Calculations on K4OsO4 [C2/m, #12] with DFT (r2SCAN) yield a shear modulus of 16.7 GPa, an elastic modulus of 43.0 GPa, a lateral contraction ratio ν of 0.29, a theoretical density of 3.99 g/cm³, an incompressibility K of 30.8 GPa and a universal elastic anisotropy (AU) of 2.5. Calculations on LaNiSn3 [Cmmm, #65] with DFT (r2SCAN) yield an elastic tensor component C44 of 37.3 GPa, an elastic tensor component C55 of 51.0 GPa and an elastic tensor component C66 of 47.8 GPa. With r²SCAN+rVV10, we obtain for a (110)-oriented LaAuSe2 surface [Pbcm, #57] (terminated by 2 Se, with LaSe beneath, from the bulk band edges) a surface IP of 5.26 eV. Calculations on Y2IrZn [Fm-3m, #225] with DFT (r2SCAN) yield an absorption cross section per particle volume (C_abs/V) for a small sphere immersed in water, 400 to 700 nm of 19 μm²/μm³ and an absorption cross section per particle volume (C_abs/V) for a small sphere immersed in water, 700 to 1350 nm of 8.3 μm²/μm³. With DFT (r2SCAN), we obtain for CeCoFe2O6 [Pnn2, #34] a Curie point of 532 K, a magnetic ordering temperature in the mean-field approximation of 776 K, an asymptotic Curie temperature of -594 K and a spin-wave bandwidth of 104 meV. Calculations on WVSiGe3 [Cm] with PET-OMAD-S (machine-learned potential) yield a lowest ω_opt(Γ) (< 0 if imaginary) of 146.5 cm⁻¹. Calculations on ZnTe [P63mc, #186] with r²SCAN and r²SCAN+rVV10 (remark: signs depend on the cell's orientation) yield an electronic EO coefficient r33^el of -3.96 pm/V, an electronic EO coefficient r13^el of 1.85 pm/V and an electronic EO coefficient r51^el of 1.84 pm/V. With r²SCAN shifted to the HSE06 gap, we obtain for Na3PuO4 [Cmmm] an absorption threshold for vertical transitions at α = 1 μm⁻¹ of 3.48 eV, a theoretical E_onset − Eg of 0.34 eV, an absorption threshold for vertical transitions at α = 10 μm⁻¹ of 4.87 eV, an optical absorption coefficient for vertical transitions at a wavelength of 589 nm of 0.00 per μm and a photovoltaic efficiency limit of a 0.5 μm film from direct optical transitions of 0.8 %.